Li3TmSc2Se6 in C2/m
functional: r2SCAN meta-GGA
average electron effective mass: 0.59 m_0

BaCuScTeS2 in Cmcm
functional: r2SCAN+rVV10
average electron effective mass: 0.83 m_0